We ran r2SCAN meta-GGA on YRhGa (Pnma) and found that its total magnetic moment is 0.00 μB/formula unit. When CrRh₅Zn₂ (I4/mmm, tetragonal) is calculated with r2SCAN meta-GGA, the magnetic moment is 1.80 μB/formula unit. When Sc₅Fe₂Au (I4/mcm, tetragonal) is calculated with r2SCAN meta-GGA, the net magnetic moment is 1.61 μB/formula unit. When Zr₈N₉ (P3̄m1, trigonal) is calculated with r2SCAN meta-GGA, the net magnetic moment is 0.00 μB/formula unit. We ran r2SCAN+rVV10 on Ce₄Bi₂O (I4/mmm, tetragonal) (remark: the magnetic order is undecided) and found that its net moment per formula unit is 7.37 μB. When inverse trirutile Cr2WO6 (P42/mnm) is calculated with r2SCAN+U, the net moment is 0.00 μB/formula unit. We ran r2SCAN meta-GGA on CuH (P63mc) and found that its total magnetic moment per formula unit is 0.00 μ_B. When LiBeP (P4/nmm, tetragonal) is calculated with HSE06 hybrid DFT, the total magnetic moment per formula unit is 0.00 μB. When Nb₃S₄ (Pnnm, orthorhombic) is calculated with r2SCAN+rVV10, the total magnetic moment per formula unit is 0.00 μB. When Mn2Os(CN)6 (P-31m) is calculated with r2SCAN meta-GGA, the total magnetic moment per formula unit is 0.00 μB. When CoBe₃Al₂ (P4₃32, cubic) is calculated with r2SCAN meta-GGA, the total magnetic moment is 0.00 μB per formula unit. We ran HSE06 hybrid DFT on CaEuB₁₂O₈N₈ (C2, monoclinic) (remark: the magnetic order is undecided) and found that its net moment per formula unit is 7.00 μB.